Computed values

| Compound | Symmetry | System | Functional | Remark | Result |
|---|---|---|---|---|---|
| Ca3Rh2 | R-3 | - | r²SCAN | - | ρ × λ (worst axis) 41.0 ×10⁻¹⁶ Ω m² |
| At1 H4 Rb5 | C2/m | - | HSE06 | - | calculated band gap Eg 3.91 eV |
| F3 Fe5 O7 | Pmn21 | - | r²SCAN+U | - | ⟨q_Bader⟩(Fe) 2.00 e; ⟨q_Bader⟩(O) -1.09 e; ⟨q_Bader⟩(F) -0.78 e |
| CaMn2F10 | C2 | - | r²SCAN+U and HSE06 | has imaginary modes | high-frequency dielectric constant 2.31; refractive index (RI) 1.52; refractive index anisotropy (Δn) 0.015; optical reflectivity at photon energies below Eg 0.043; optical polarizability 13.6 Å³ per formula unit; highest LO frequency of the IR-active modes 783 cm-1 |
| Sc6GeAs2Se3 | C2/m | - | r²SCAN | - | Sc 3d projected DOS at the Fermi level (states/eV per Sc atom) 0.55; Ge 4s projected DOS at the Fermi level (states/eV per Ge atom) 0.002; Ge 4p projected DOS at the Fermi level (states/eV per Ge atom) 0.086; As 4s projected DOS at the Fermi level (states/eV per As atom) 0.003; As 4p projected DOS at the Fermi level (states/eV per As atom) 0.057; Se 4p projected DOS at the Fermi level (states/eV per Se atom) 0.057 |
| CaF2(111)–Cr(110) interface | - | - | r²SCAN+rVV10 | this method failed a lab check: a work of adhesion's change between two substrates | W_sep 0.58 J m⁻²; work of adhesion (capped at twice the metal surface energy) 0.58 J m⁻²; contact angle 145 degrees |
| BaAu2GeSe4 | I222 | - | r²SCAN | - | softest optical mode frequency at q = 0 (negative if unstable) 28.81 cm-1; direction-averaged lattice contribution to the thermal conductivity at 300 K 0.809 W/mK; average κL at 300 K (isotopically pure) 0.815 W/mK |
| LiCu2TaS4 | P-42m | - | r²SCAN | - | volumetric mass density 4.03 g/cm^3; ΔE vs. competing phases 16 meV per atom; E_coh per atom 4.57 eV atom⁻¹ |
| K1 La1 S4 V1 | P-1 | - | r²SCAN+rVV10 | - | energy above the hull (EAH) 68 meV per atom; E_coh per atom 4.88 eV atom⁻¹; volumetric mass density 3.26 g/cm^3 |
| C13H13CuKN2O3S | P-1 | - | r²SCAN+rVV10 | - | ⟨q_Bader⟩(K) 0.89 e; ⟨q_Bader⟩(Cu) 1.14 e; ⟨q_Bader⟩(C) 0.29 e; ⟨q_Bader⟩(O) -1.24 e; ⟨q_Bader⟩(N) -1.35 e; ⟨q_Bader⟩(H) 0.04 e |
| Bi1 O5 Rb1 Sr2(301) surface | P21/c | - | r²SCAN+rVV10 | - | surface formation energy 0.66 J m⁻² |
| Fe1 Si2 | Fm-3m | -1% equibiaxial strain in (111) | MACE-MPA-0 (machine-learned potential) | - | softest optical mode frequency at q = 0 (negative if unstable) 264.9 cm-1 |
| In4 P1 S3 | I4/mmm | - | r²SCAN+rVV10 | - | shear modulus G 31 GPa; Young's modulus 82 GPa |
| Al contact to In2AsP(001) | - | - | r²SCAN with HSE06 band edges | this method failed a lab check: a barrier's change between two contacts on one III–V crystal; this method failed a lab check: a barrier's change between two nitrides or other such compounds on Si or Ge | ΦBp 0.82 eV |
| K3 Se5 | P1 | - | HSE06 | - | calculated smallest valence-to-conduction band separation at the same k-point 1.70 eV; calculated fundamental gap including spin–orbit effects 1.61 eV |
| Sc4AlSnN2 | P-6m2 | - | r²SCAN | - | nitrogen electric field gradient (Vzz) 0.32 ×10²¹ V/m²; EFG asymmetry (N) 0.00; magnitude of e²qQ/h at the N site 0.160 MHz; highest N NQR frequency 0.120 MHz |
| Eu2 I5 K1 | P21/c | calculated at 300 K | r²SCAN+rVV10 | - | 50% quantile of the κL-weighted phonon frequency distribution for a 100 nm grain size 20 cm-1; 90% quantile of the κL-weighted phonon frequency distribution for a 100 nm grain size 66 cm-1 |
| O12 Sc2 W3 | Pbcn | conduction electrons | r²SCAN with spin–orbit coupling | - | peak τ-scaled power factor σS²/τ at 300 K 9.1 ×10¹⁰ W/(m K² s); peak τ-scaled power factor σS²/τ at 600 K 14 ×10¹⁰ W/(m K² s); peak τ-scaled power factor σS²/τ at 900 K 14 ×10¹⁰ W/(m K² s) |
| ordered Ba0.5Sr0.5Ge | Pmc21 | point defect K_Ba, substituted fraction x = 1/8 | HSE06 | - | substitution energy E_sub 1.09 eV |
| Ba4 O10 Sn3 | I4/mmm | holes in the valence band | r²SCAN with spin–orbit coupling | - | thermopower at 900 K for a doping level of 1e+18 cm⁻³ 864 μV K⁻¹; thermopower at 900 K for a doping level of 1e+19 cm⁻³ 666 μV K⁻¹; thermopower at 900 K for a doping level of 1e+20 cm⁻³ 468 μV K⁻¹; thermopower at 900 K for a doping level of 1e+21 cm⁻³ 270 μV K⁻¹ |
| CaGeF6 | R-3 | on the lattice of SrGeF6 | PBEsol | - | softest optical mode frequency at q = 0 (negative if unstable) 33.03 cm-1; mean high-frequency relative permittivity 1.923; zero-frequency electronic refractive index (directional average) 1.387; birefringence (ne − no) 0.009 |
| Br1 I5 K6 | C2/m | - | r²SCAN+rVV10 | - | valence-band hole effective mass at an angle of 3° to a 2.5 m0; hole effective mass along [010] 2.6 m0; hole eff. mass (3° from ab-plane normal) 3.1 m0 |
| Co2 Ir1 Ni1 Zr2 | C2/m | - | HSE06 | - | softest optical mode frequency at q = 0 (negative if unstable) 41.20 cm-1 |
| Ca2Rh3O8 | C2/m | (100) surface, ending in Ca over 4 O, from the bulk band edges | HSE06 | - | surface ionisation energy 5.33 eV |